Computed values

When Al8P5Bi2As (Pm) is calculated with DFT-r2SCAN, the volume of the unit cell is 371.8 Å³, the number of atoms in the cell is 16 and the volume per atom is 23.23 Å³.

When CmPS$_{3}$ (#14) is calculated with r²SCAN+rVV10, the unit cell volume is 410.4 Å³ and the number of atoms in the cell is 20.

We ran SevenNet-l3i5 (machine-learned potential) on Mg$_{4}$Pd$_{2}$GaAl (#187) and found that its conventional cell volume (8 atoms) is 146.3 Å³.

We ran r²SCAN+D4 on zinc-blende aluminum nitride and found that its conventional cell volume (Z = 4) is 82.78 Å³ and its volume per atom is 10.35 Å³.